Computed values

crystal & symmetry & method & remark & result \\
\hline
BaMg$_{2}$MnS$_{4}$ & I-42m, no. 121 & r2SCAN & - & conventional cell volume (16 atoms) 382.6 Å³; volume per atom 23.91 Å³ \\
Ag5S2F2 & C2/m & r2SCAN & - & unit cell volume 325.1 Å³; number of atoms in the cell 18 \\
Ge$_{2}$V & I4/mmm, no. 139 & MS2 & - & unit cell volume 85.09 Å³; number of atoms in the cell 6 \\
In2PAs & P-4m2 & PBE & - & unit cell volume 113.0 Å³; number of formula units Z 1; volume per atom 28.26 Å³ \\
NdVO4 & I41/amd & SCAN & - & unit cell volume (24 atoms) 345.8 Å³ \\
N$_{2}$Nb$_{3}$ & Immm, no. 71 & HSE06 & - & cell volume (Z = 2) 121.6 Å³; volume per atom 12.16 Å³ \\
Cs2AgSb & Cmcm & HSE06 & - & unit cell volume (Z = 4) 692.0 Å³ \\
Si5GeN8 & Pm & GFN1-xTB (tight binding) & - & unit-cell volume 161.9 Å³; number of formula units Z 1; volume per atom 11.56 Å³ \\
AlCuNi$_{2}$ & P4/mmm, no. 123 & r2SCAN & - & unit cell volume (Z = 1) 44.81 Å³ \\
MoS$_{8}$TaW$_{2}$ & P3m1, no. 156 & GFN1-xTB (tight binding) & doubtful: it relaxed to a cell whose proportions differ from the given one's by over 8% & conventional cell volume (12 atoms) 205.5 Å³ \\
As$_{2}$Ba$_{3}$ & P-3m1, no. 164 & HSE06 & - & conventional cell volume 190.0 Å³; number of atoms in the cell 5; volume per atom 38.00 Å³ \\
Al$_{2}$AuBaGe & I4mm, no. 107 & LDA & - & unit cell volume (Z = 2) 212.6 Å³; volume per atom 21.26 Å³ \\
In$_{2}$Mg$_{13}$Se$_{14}$Te$_{14}$Zn$_{13}$ & R3, no. 146 & HSEsol & - & volume of the unit cell (hexagonal axes) 4632 Å³; number of formula units Z 3 \\
AsBiSe$_{2}$Te & R3m, no. 160 & r²SCAN+rVV10 & - & cell volume (hexagonal axes, Z = 3) 416.6 Å³ \\
AlCs$_{24}$O$_{24}$Pr$_{7}$ & Cm, no. 8 & r²SCAN0 & - & unit cell volume 3083 Å³; number of formula units Z 2 \\
La4YON4 & R-3m & r²SCAN+rVV10 & - & conventional cell volume (hexagonal axes, Z = 3) 519.9 Å³; volume per atom 17.33 Å³ \\
CsCuTe3 & C2/c & r²SCAN+rVV10 & - & conventional cell volume 704.2 Å³; number of atoms in the cell 20; volume per atom 35.21 Å³ \\
NbO$_{4}$Sn & Cmmm, no. 65 & vdW-DF2 & - & volume of the unit cell (Z = 2) 167.1 Å³; volume per atom 13.92 Å³ \\
As$_{2}$Ga$_{5}$N$_{2}$P & Cm, no. 8 & LDA & - & volume of the unit cell (20 atoms) 333.5 Å³ \\
NTa & P6$_{3}$/mmc, no. 194 & PET-OMat-S (machine-learned potential) & - & conventional cell volume 43.66 Å³; number of formula units Z 2 \\
CrFe2Ni9 & P4/mmm & r2SCAN & doubtful & cell volume V (12 atoms) 131.4 Å³ \\
FNbSe & P6$_{3}$mc, no. 186 & r2SCAN & - & unit cell volume (6 atoms) 107.8 Å³; volume per atom 17.96 Å³ \\
Zr3RuZn2 & P4/mmm & HSE06 & - & cell volume V 108.0 Å³; number of formula units Z 1 \\
metamunirite (NaO$_{3}$V) & - & r2SCAN & - & volume of the conventional unit cell (Z = 4) 273.8 Å³ \\
AlIn$_{3}$Mg$_{4}$ & P4/mmm, no. 123 & r2SCAN & - & unit cell volume 173.4 Å³; number of formula units Z 1; volume per atom 21.68 Å³ \\
Ga2Al2AsP2Sb & Cmm2 & LDA & - & unit cell volume 358.9 Å³; number of formula units Z 2 \\
H$_{6}$Mg$_{2}$Sr & P4/mmm, no. 123 & MS2 & - & unit cell volume 113.9 Å³; number of formula units Z 1 \\
Fe$_{6}$In$_{2}$Pb$_{3}$Sn & Imm2, no. 44 & PBEsol & not the ground state & cell volume V 434.8 Å³; number of formula units Z 2 \\
Ba$_{2}$LaO$_{4}$RuS$_{2}$ & I4/mmm, no. 139 & SevenNet-l3i5 (machine-learned potential) & not the ground state & unit cell volume (Z = 2) 399.9 Å³ \\
famatinite Cu3SbS4 & I-42m & HSE06 & - & volume of the unit cell (Z = 2) 315.4 Å³ \\
Ge$_{3}$La$_{2}$Ni$_{4}$Zn & P-4m2, no. 115 & r2SCAN & - & volume of the conventional unit cell 170.3 Å³; number of atoms in the cell 10; volume per atom 17.03 Å³ \\
Hg$_{3}$S$_{4}$Sn & P-43m, no. 215 & PBEsol & - & volume of the conventional unit cell (Z = 1) 216.5 Å³; volume per atom 27.07 Å³ \\